First-principles data

Compound  Space group  Functional  Remark  Result
NbSeTe  P-3m1  PBE+D3(BJ)  -  unit cell volume (6 atoms) 140.3 Å³
TaMoSe$_{2}$Te$_{2}$  P$\bar{6}$m2  LDA  -  unit cell volume (6 atoms) 134.3 Å³
SrBiO2Br  Cmcm  r2SCAN+rVV10  -  unit cell volume (20 atoms) 413.8 Å³
Mg2SnTe3  P-3m1  rev-vdW-DF2  -  unit cell volume (Z = 1) 177.0 Å³
ZnIn$_{2}$SnN$_{4}$  I$\bar{4}$  GGA-PBEsol  -  unit cell volume (16 atoms) 229.7 Å³; volume per atom 14.36 Å³
LiMgPtSn  F$\bar{4}$3m  WC  -  unit cell volume (16 atoms) 267.5 Å³
CsZnGaF$_{6}$  Imma  HSE06  -  unit cell volume 562.3 Å³; number of formula units Z 4
SmMn$_{2}$Sn$_{2}$  I4/mmm  PET-OMat-S (machine-learned potential)  -  unit cell volume 220.7 Å³; number of atoms in the cell 10
Hf$_{2}$PtS$_{6}$  P$\bar{3}$m1  rev-vdW-DF2  -  unit cell volume 187.9 Å³; number of formula units Z 1
MoIn$_{4}$  Im$\bar{3}$m  r²SCAN  -  unit cell volume (Z = 2) 257.0 Å³
CsLiWO4  P21/c  r²SCAN  -  unit cell volume 535.4 Å³; number of formula units Z 4
Cd6Zn2Se5Te3  P3m1  r²SCAN  -  unit cell volume 473.6 Å³; number of formula units Z 1
CeCr(BO$_{3}$)$_{2}$  R$\bar{3}$  r2SCAN+U  -  unit cell volume (hexagonal axes, 30 atoms) 327.3 Å³
AgIr  P4/mmm  LDA  doubtful  unit cell volume (2 atoms) 30.01 Å³
Sc$_{6}$Y$_{2}$CN  Fm$\bar{3}$m  GGA-PBE  -  unit cell volume 820.1 Å³; number of formula units Z 4
MgCu$_{4}$Sn  F$\bar{4}$3m  r²SCAN  -  unit cell volume 341.8 Å³; number of formula units Z 4
Ti$_{3}$O$_{3}$N$_{2}$  Cmcm  r²SCAN  -  unit cell volume 365.4 Å³; number of formula units Z 4
ScN  P63/mmc  LDA  -  unit cell volume 51.52 Å³; number of atoms in the cell 4
Ti$_{2}$CO$_{2}$  I$\bar{4}$m2  MACE-MPA-0+D3(BJ) (machine-learned potential)  doubtful: it relaxed to a cell whose proportions differ from the given one's by over 8%  unit cell volume (10 atoms) 118.5 Å³
HfNbC  R3m  HSE06  -  unit cell volume (hexagonal axes, Z = 3) 135.9 Å³
KLi2BiS4  I-42m  SevenNet-0 (machine-learned potential)  -  unit cell volume (Z = 2) 408.4 Å³; volume per atom 25.52 Å³
Mg$_{3}$Cu$_{2}$O$_{5}$  I4/mmm  GGA-PBE  -  unit cell volume 194.4 Å³; number of atoms in the cell 20; volume per atom 9.722 Å³
Au$_{4}$BC  P4/mmm  HISS  -  unit cell volume 89.08 Å³; number of atoms in the cell 6; volume per atom 14.85 Å³
CsTl3Cl6  P21/c  r2SCAN+rVV10  -  unit cell volume 639.2 Å³; number of formula units Z 2